{"compound": "tetragonal Ruddlesden-Popper Hf2O7Sr3", "method": "PBE0", "magnetic moment per formula unit [μB]": 0.00}
{"compound": "orthorhombic Br6Cl14Cs10Cu9", "space_group": "Immm", "method": "DFT (r2SCAN)", "remark": "the magnetic order is undecided", "net magnetic moment [μB/formula unit]": 1.00}
{"compound": "trigonal CuTe2Y", "space_group": "P3m1", "method": "DFT (r2SCAN)", "total spin moment [μB/formula unit]": 0.00}
{"compound": "hexagonal Ca2O3Zr", "space_group": "P6_3/mmc", "method": "DFT (r2SCAN)", "magnetic moment [μB per formula unit]": 0.00}
{"compound": "LiMoS2", "space_group": "P-1", "method": "DFT (r2SCAN)", "net magnetic moment [μB/formula unit]": 0.00}
{"compound": "monoclinic Cd2In5Mg5", "space_group": "C2/m", "method": "DFT (r2SCAN)", "net moment [μB/formula unit]": 0.00}
{"compound": "hexagonal Ca5CdPb3", "space_group": "P6_3/mcm", "method": "DFT (r2SCAN)", "magnetic moment per formula unit [μB]": 0.00}
{"compound": "cubic F6LiRb2V", "space_group": "Fm-3m", "method": "r²SCAN+U", "remark": "the magnetic order is undecided", "total spin moment [μB/formula unit]": 2.0}